Calculated properties

ordered Hf₀.₅Zr₀.₅O₂ (Pc, #7), defect pair of tungsten replacing hafnium and fluorine replacing oxygen, alloy with ordered site occupancy by HSE06 => transition level above valence band (+3/+2) 2.88 eV, transition level below conduction band (+3/+2) 2.70 eV, transition level above valence band (+2/+1) 3.20 eV, transition level below conduction band (+2/+1) 2.39 eV, transition level above valence band (+1/0) 4.41 eV, transition level below conduction band (+1/0) 1.17 eV
Zn2SnSiAs4 (I-4), C on As's site by HSE06 => transition level above valence band (0/-1) 0.02 eV, transition level below conduction band (0/-1) 1.34 eV
BeTe₄Zn₃ (I4̄2m, #121), zinc-on-tellurium antisite defect by HSE06 => transition level above valence band (-1/-2) 1.89 eV, transition level below conduction band (-1/-2) 0.90 eV
Al₂Ge₂O₇ (C2/c, #15), antimony replacing germanium by r2SCAN with HSE06 band edges => transition level above valence band (+1/0) 3.68 eV, transition level below conduction band (+1/0) 1.94 eV, transition level above valence band (0/-1) 3.72 eV, transition level below conduction band (0/-1) 1.90 eV
spinel MgS₄Y₂, vacancy on the sulfur sublattice by DD-RSH-CAM (remark: further charges may be stable) => transition level above valence band (+2/+1) 2.71 eV, transition level below conduction band (+2/+1) 0.75 eV, transition level above valence band (+1/0) 3.18 eV, transition level below conduction band (+1/0) 0.27 eV
α-quartz SiO2 (P3221), Zn on Si's site by DD-RSH-CAM => transition level above valence band (-1/-2) 5.53 eV, transition level below conduction band (-1/-2) 5.42 eV
AgPSr (P6₃/mmc, #194), interstitial silver by r2SCAN with HSE06 band edges (remark: further charges may be stable) => transition level above valence band (+1/-1) 0.30 eV, transition level below conduction band (+1/-1) 0.59 eV
chalcopyrite AgGaSe₂, vacancy on the selenium sublattice by r2SCAN+rVV10 with HSE06 band edges => transition level above valence band (+2/0) 0.27 eV, transition level below conduction band (+2/0) 1.17 eV, transition level above valence band (0/-1) 1.08 eV, transition level below conduction band (0/-1) 0.36 eV
α-MoO₃ (Pnma, #62), tantalum replacing molybdenum by HSE06 (remark: further charges may be stable) => transition level above valence band (+2/+1) 1.35 eV, transition level below conduction band (+2/+1) 2.20 eV, transition level above valence band (+1/0) 1.47 eV, transition level below conduction band (+1/0) 2.07 eV, transition level above valence band (0/-1) 1.60 eV, transition level below conduction band (0/-1) 1.95 eV
AsCdNa (Pnma, #62), cadmium-on-arsenic antisite defect by r2SCAN with HSE06 band edges => transition level above valence band (+1/0) 0.23 eV, transition level below conduction band (+1/0) 0.00 eV
HfO₂ (Pca2₁, #29), strontium replacing hafnium by r²SCAN (remark: the host may rearrange around Sr_Hf(+2); the host may rearrange around Sr_Hf(+1)) => transition level above valence band (+2/+1) -0.04 eV
Br₄Li₂Mg (Cmmm, #65), vacancy on the magnesium sublattice by HSE06 => transition level above valence band (+2/+1) 0.65 eV, transition level below conduction band (+2/+1) 5.15 eV
Bi₂O₆ZnZr (R3, #146), zinc-on-zirconium antisite defect by r2SCAN with HSE06 band edges (remark: further charges may be stable) => transition level above valence band (+2/-2) 1.05 eV, transition level below conduction band (+2/-2) 3.21 eV
SrCaO2 (I41/amd), interstitial O by HSE06 (remark: further charges may be stable) => transition level above valence band (0/-2) 3.25 eV, transition level below conduction band (0/-2) 1.77 eV
beta-GeS₂, sulfur-on-germanium antisite defect, Wyckoff position 4e at (0.34, 0.5, 0.7) by DD-RSH-CAM (remark: further charges may be stable) => transition level above valence band (+2/+1) 0.49 eV, transition level below conduction band (+2/+1) 3.89 eV, transition level above valence band (+1/0) 1.87 eV, transition level below conduction band (+1/0) 2.52 eV, transition level above valence band (0/-2) 3.01 eV, transition level below conduction band (0/-2) 1.37 eV
alpha-O₃SiSr (C2/c, #15), hydrogen interstitial by HSE06 => transition level above valence band (+1/-1) 4.37 eV, transition level below conduction band (+1/-1) 2.05 eV